First-principles data

Q: What does r²SCAN+U give for K₂Cu₃P₄O₁₂F₄ (P2₁/c)?
A: The μ_0M_s is 0.036 T.

Task: estimate the r²SCAN+U result for LiTlUBr₆ (P3̄1c).
Answer: μ_0M_s 0.072 T

Task: estimate the DFT-r2SCAN result for TiRhZn₄ (F4̄3m).
Answer: μ_0M_s 0.14 T and electron spin polarisation at ε_F 100 %

Q: What does DFT-r2SCAN give for La₄PtSn₃ (Pmm2)?
A: The μ_0M_s is 0.017 T and the electron spin polarisation at ε_F is 3 %.

Q: What does r²SCAN+rVV10 give for FrYbCoSe₃ (Cmcm)?
A: The μ_0M_s is 0.055 T and the electron spin polarisation at ε_F is -53 %.

Q: What does r²SCAN+U give for Li₂VF₅·H₂O (P1̄)?
A: The μ_0M_s is 0.21 T.

Q: What does DFT-r2SCAN give for GaRuF₆ (R3̄)?
A: The μ_0M_s is 0.12 T.

Q: What does DFT-r2SCAN give for V₅CoRu₆ (Cmmm)?
A: The μ_0M_s is 0.023 T and the electron spin polarisation at ε_F is -63 %.

Q: What does DFT-r2SCAN give for CeNiSi (I4₁md)?
A: The μ_0M_s is 0.12 T and the electron spin polarisation at ε_F is 38 %.

Task: estimate the DFT-r2SCAN result for ZrNb3(PO4)6 (R3).
Answer: μ_0M_s 0.023 T

Task: estimate the r²SCAN+U+rVV10 result for CsHg₂MnBr₈ (P1̄).
Answer: μ_0M_s 0.12 T

Task: estimate the DFT-r2SCAN result for Y4Ga3Si (Pmm2).
Answer: μ_0M_s 0.077 T and electron spin polarisation at ε_F 7 %